Formula  Space group  Method  Remark  Result
cubic Ta6IrRh intermetallic  Pm-3  GGA-PBEsol  -  unit cell volume 133.4 Å³; number of atoms in the cell 8
GaAl2P3  Cm  MACE-MPA-0 (machine-learned potential)  -  unit cell volume 501.4 Å³; number of formula units Z 4
GeCr2VSe2S4  P1  MACE-MPA-0 (machine-learned potential)  -  cell volume 189.2 Å³; number of atoms in the cell 10
orthorhombic indium gallium aluminum arsenide InGaAlAs3  Imm2  PW91  -  volume of the unit cell (Z = 2) 305.3 Å³; volume per atom 25.44 Å³
C10H8I2N2O2Pb  C2/c  r2SCAN+rVV10  -  unit-cell volume (100 atoms) 1362 Å³
rhombohedral titanium tungsten molybdenum carbide TiWMoC3  R3m  r²SCAN  -  volume of the unit cell (hexagonal axes) 185.6 Å³; number of atoms in the cell 18
Sr2PtCuP2  Amm2  HSE  -  unit cell volume (12 atoms) 257.2 Å³
PdCuSn  Pnma  r²SCAN  -  cell volume V 193.6 Å³; number of atoms in the cell 12
Lu2Mo3Si4  Pnma  r²SCAN  -  volume of the unit cell 582.1 Å³; number of formula units Z 4
monoclinic CaSb2O6  C2/m  HSE  -  volume of the unit cell (Z = 2) 252.2 Å³
rhombohedral zinc hafnium antimonide ZnHfSb2  R3m  GGA-PBE  -  volume of the conventional unit cell (hexagonal axes) 385.7 Å³; number of atoms in the cell 12
rhombohedral lithium nickel oxide Li3Ni4O8  R-3  r2SCAN+U  -  cell volume V (hexagonal axes, Z = 3) 399.1 Å³
tetragonal zirconium titanium nitride ZrTiN2  P4/mmm  GGA-PBE  -  unit cell volume 44.08 Å³; number of atoms in the cell 4; volume per atom 11.02 Å³
rhombohedral sodium uranium selenide NaUSe4  R-3m  MS-PBEl  doubtful: this method may have relaxed the cell to another structure than the given one  cell volume (hexagonal axes, Z = 3) 491.1 Å³; volume per atom 27.29 Å³
orthorhombic Fe3B  Pnma  r²SCAN  -  unit-cell volume (16 atoms) 159.0 Å³
Sn5STe4  I4/mmm  GGA-PBE  -  conventional cell volume 628.0 Å³; number of atoms in the cell 20
orthorhombic nickel indium antimonide Ni2InSb  Pmn21  GGA-PBE  -  conventional cell volume 136.3 Å³; number of formula units Z 2
orthorhombic barium lead indium nitride BaPbIn2N2  Imma  r²SCAN  -  volume of the unit cell 536.5 Å³; number of atoms in the cell 24
cooperite (PtS)  -  HSE  -  unit cell volume (Z = 2) 74.48 Å³
tetragonal Zr2PdGa intermetallic  P4/mmm  PET-OMat-S (machine-learned potential)  -  unit cell volume (Z = 1) 74.53 Å³; volume per atom 18.63 Å³
cubic NiInSn intermetallic  F-43m  r²SCAN  -  cell volume 235.2 Å³; number of formula units Z 4
rhombohedral gadolinium lutetium phosphide Gd2Lu3P4  R-3m  r2SCAN+rVV10  -  conventional cell volume (hexagonal axes) 632.1 Å³; number of atoms in the cell 27
orthorhombic hafnium niobium boride HfNb2B4  Immm  r²SCAN  -  unit cell volume (Z = 2) 150.3 Å³
rhombohedral titanium gallium carbide Ti6GaC  R-3  GGA-PBEsol  -  unit cell volume (hexagonal axes, 24 atoms) 362.4 Å³
cubic calcium silver arsenide CaAgAs  F-43m  HSE  -  unit-cell volume (Z = 4) 280.2 Å³
CsAuSiS3  C2/m  r2SCAN+rVV10  -  unit cell volume 671.3 Å³; number of formula units Z 4
TaAl  Cmmm  r²SCAN  -  volume of the conventional unit cell 199.1 Å³; number of formula units Z 6
orthorhombic In5As3Se3  Pmm2  r2SCAN+rVV10  -  cell volume V 319.3 Å³; number of formula units Z 1
C15H16AlN3O  P-1  r2SCAN+rVV10  -  unit cell volume 655.9 Å³; number of formula units Z 2
ZrP2  P6/mmm  rMS-RPBEl  -  unit cell volume (3 atoms) 49.17 Å³
delafossite LaCuO2  R-3m  HSE  -  unit cell volume (hexagonal axes, 12 atoms) 217.4 Å³
rhombohedral AgPd3Zn4 intermetallic  R-3m  GGA-PBEsol  -  conventional cell volume (hexagonal axes, 24 atoms) 344.5 Å³; volume per atom 14.35 Å³